DFT results

Calculations on IrPd3Pt12 [No. 123] with r2SCAN yield a mean Bader charge (Ir) of 0.19 e, a mean Bader charge (Pd) of 0.17 e and a mean Bader charge (Pt) of -0.06 e.